We ran DFT-r2SCAN on Pt2Si (I4/mmm) (-1.5% biaxial strain in the (001) plane) and found that its lowest optical phonon at the zone centre (negative if imaginary) is 128.2 cm⁻¹.
We ran PET-OMat-S (machine-learned potential) on CaC2-type C2La (at p = 12 GPa) and found that its lowest optical phonon at the zone centre (negative if imaginary) is 319.5 cm⁻¹.
We ran DFT-PBEsol on perovskite CdCsF3 ((001)-plane biaxial strain: +1%) and found that its lowest optical phonon at the zone centre (negative if imaginary) is 73.48 cm⁻¹.
We ran SevenNet-l3i5 (machine-learned potential) on GaInO3 (R3c) (uniaxially strained by +1.6% along [11-20], zero transverse strain) and found that its lowest optical phonon at the zone centre (negative if imaginary) is 125.0 cm⁻¹.